DFT results

| Compound | Symmetry | Case | Functional | Remark | Result | expt. |
|---|---|---|---|---|---|---|
| Sc2S2BrI | Pmm2 | sheet, 1 layer | HSEsol | doubtful | valence band maximum below the vacuum level 6.85 eV | - |
| Ga<sub>3</sub>CoSc<sub>3</sub>Si<sub>2</sub> | P-62m | - | r2SCAN | - | Fermi-level density of states 0.26 per eV per atom | - |
| EuRbCs<sub>2</sub>Cl<sub>6</sub> | R-3m | - | r2SCAN+rVV10 | - | ΔE<sub>hull</sub> 44 meV per atom; cohesion energy 3.62 eV atom⁻¹; mass density 3.12 g/cc | - |
| K<sub>2</sub>CsOCl | P4/mbm | - | PBEsol | - | calculated electronic band gap 0.70 eV | - |
| MgScIn6 | P4/mmm | - | PET-OMat-S (machine-learned potential) | - | compression modulus 49 GPa | - |
| double perovskite TiMgNd<sub>2</sub>O<sub>6</sub> | - | - | r2SCAN | - | average partial charge on neodymium by Bader partitioning 2.20 e; average partial charge on magnesium by Bader partitioning 1.75 e; average partial charge on titanium by Bader partitioning 2.32 e; average partial charge on oxygen by Bader partitioning -1.41 e | - |
| MgCdSSe | R3m | (0001) plane strained biaxially by -1.5% | HSE06 | - | calculated E<sub>g</sub>^dir 2.140 eV | - |
| Zn<sub>2</sub>Mg<sub>2</sub>S<sub>3</sub>Te | Amm2 | under an applied pressure of 1 GPa | r2SCAN+rVV10 | - | calculated E<sub>g</sub>^dir 1.553 eV | - |
| B-Ta2O5 | C2/c | Si on Ta's site | HSE06 | - | (3+/-) transition level above the valence band 1.60 eV; (3+/-) transition level below the conduction band 3.10 eV | - |
| P4<sub>2</sub>/mnm TaO<sub>2</sub>(100)/P-3m1 MgI<sub>2</sub>(0001) interface, lattice match 2 | - | - | r2SCAN+rVV10 with HSE06 band edges | this method failed a lab check: a barrier's change between two metals on one substrate | Schottky barrier height for electrons 2.30 eV; Schottky barrier height for holes 1.84 eV | - |
| CrS | C2/c | - | revTPSS | - | spin moment per Cr atom 3.00 Bohr magnetons | ordered moment = 3.4 μB (monoclinic, for Cr, neutron diffraction) |
| pašavaite (Pb<sub>2</sub>Pd<sub>3</sub>Te<sub>2</sub>) | - | - | r2SCAN | - | volume-specific absorption cross-section σ<sub>abs</sub>/V of a small sphere in H₂O (400–700 nm) 14 μm²/μm³; volume-specific absorption cross-section σ<sub>abs</sub>/V of a small sphere in H₂O (700–1350 nm) 6.0 μm²/μm³ | - |